DFT results

Q: What does r²SCAN+rVV10 give for trigonal La<sub>2</sub>O<sub>3</sub>(0001) on a monolayer WSe<sub>2</sub> substrate (remark: an idealized interface; this method failed its lab check)?
A: The inverse interface capacitance with relaxed ions is 5.0 m²/F and the added equivalent oxide thickness with relaxed ions is 1.7 Å.